Computed values

Compound & Space group & Theory & Remark & Result \\
\hline
Rh3Fe & Cmmm & r²SCAN & - & net moment 0.00 μB/formula unit \\
Zn8Ta7NbO28 & Cm & r2SCANh & - & magnetic moment 0.00 μB/formula unit \\
SnGa2Fe3 & P-6m2 & r²SCAN & - & magnetic moment 0.00 μB per formula unit \\
Cu3Co & I4/mmm & AM05 & another spin order may be lower & magnetic moment 1.42 μB/formula unit \\
potassium hypomanganate & I-42m & r2SCAN+U & - & total magnetic moment 0.00 μB/formula unit \\
UCo2N2 & P21/c & r²SCAN & the magnetic order is undecided & magnetic moment 3.52 μB per formula unit \\
filled skutterudite Ru4LaP12 & - & PBE+D3 & - & net moment per formula unit 0.00 μB \\
V4Pb3O13 & R3m & PBE+U & - & magnetic moment 0.00 μB/formula unit \\
V4GeSiN2 & P-6m2 & r²SCAN & - & magnetic moment per formula unit 0.25 μB \\
GaV3B5 & P-6m2 & GGA-PBE & - & total spin moment per formula unit 0.00 μB \\
VTl3F7 & Cm & PBE+U & another spin order may be lower & total magnetic moment 1.00 μB/formula unit \\
Pd2NaTe3 & P-3m1 & r²SCAN & - & magnetic moment 0.00 μB per formula unit \\
Ti4Ge7MoF32 & Pm & r2SCAN+U+rVV10 & the magnetic order is undecided & total magnetic moment per formula unit 4.00 μB \\
Fe2BaP2O8 & P-1 & r²SCAN & other calculations of this phase find no net moment & net moment per formula unit 8.00 μB \\
Ni3Pt2Fe3Mn2 & P4mm & GGA-PBEsol & not the ground state & net magnetic moment per formula unit 14.58 μB \\
LiPdH2 & P4/mmm & r²SCAN & - & total spin moment per formula unit 0.00 μB \\